Pm-3m CoGa(111) on Fm-3m Cu(111), fit 2
functional: r2SCAN+rVV10
work per unit area to separate the interface into two free surfaces: 3.30 J m-2
shortest film–substrate distance: 2.41 Å
Φ(CoGa) − Φ(Cu): -0.394 eV

SiO2(001) (P41212)/ZrO2(100) (Pca21) junction
functional: r2SCAN+rVV10
work per unit area to separate the interface into two free surfaces: 3.12 J m-2
shortest film–substrate distance: 1.64 Å
interface dipole Δ: 1.41 eV

TiSi2(111) (Fddd)/Si3N4(10-10) (P63/m) junction
functional: r2SCAN+rVV10
remark: this method failed a lab check: work of separation
work per unit area to separate the interface into two free surfaces: 1.97 J m-2

P4132 Ta3Al2C(100) on Fm-3m TaN(100)
functional: r2SCAN+rVV10
work per unit area to separate the interface into two free surfaces: 3.88 J m-2
shortest film–substrate distance: 2.09 Å
Φ(Ta3Al2C) − Φ(TaN): 0.897 eV

Zr2InN(0001) (P63/mmc)/Ag2GeS3(010) (Cmc21) junction
functional: r2SCAN+rVV10
remark: this method failed a lab check: work of separation
work per unit area to separate the interface into two free surfaces: 3.46 J m-2

2L-Nb2SiTe4
functional: r2SCAN+rVV10
remark: this method failed a lab check: work of separation
energy per unit area required to separate the layers: 0.32 J m-2

InSbS3(001) (Pnma)/Pr2O3(110) (Ia-3) junction
functional: r2SCAN+rVV10
work per unit area to separate the interface into two free surfaces: 0.56 J m-2
shortest film–substrate distance: 1.99 Å
interface dipole Δ: 1.72 eV

PrMg2(100) (Fd-3m)/GaTe(20-1) (C2/m) junction
functional: r2SCAN+rVV10
remark: this method failed a lab check: work of separation
work per unit area to separate the interface into two free surfaces: 1.16 J m-2

CdCl2(0001) (R-3m)/Bi2Te3(0001) (R-3m) junction
functional: r2SCAN+rVV10
work per unit area to separate the interface into two free surfaces: 0.180 J m-2
shortest film–substrate distance: 3.67 Å
interface dipole Δ: -0.0108 eV

Ta2C(0001) (P-3m1)/V2Se9(110) (C2/c) junction
functional: r2SCAN+rVV10
remark: this method failed a lab check: work of separation
work per unit area to separate the interface into two free surfaces: 3.20 J m-2

Ti5Si3(10-10) (P63/mcm)/TiC(100) (Fm-3m) junction, lattice match 2
functional: r2SCAN+rVV10
work per unit area to separate the interface into two free surfaces: 3.36 J m-2
shortest film–substrate distance: 2.07 Å
Φ(Ti5Si3) − Φ(TiC): -0.963 eV

Fe3Si(100) (Fm-3m)/BaZrN2(001) (P4/nmm) junction
functional: r2SCAN+rVV10
remark: this method failed a lab check: work of separation
work per unit area to separate the interface into two free surfaces: 1.88 J m-2